DFT results

When olivine Mn2GeO4 is calculated with r2SCAN+U, the Mn-projected mean phonon frequency is 186 cm^-1, the Ge-projected mean phonon frequency is 292 cm^-1 and the O-projected mean phonon frequency is 434 cm^-1.
We ran r2SCAN+rVV10 on BaSb (barium antimonide) (#187) and found that its Ba-projected mean phonon frequency is 82 cm^-1 and its Sb-projected mean phonon frequency is 90 cm^-1.
We ran DFT-r2SCAN on Mg2Cu intermetallic (#70) and found that its Mg-projected mean phonon frequency is 209 cm^-1 and its Cu-projected mean phonon frequency is 135 cm^-1.
When HfMoO4 (C2/m) is calculated with r2SCAN+U, the Hf-projected mean phonon frequency is 151 cm^-1, the Mo-projected mean phonon frequency is 245 cm^-1 and the O-projected mean phonon frequency is 445 cm^-1.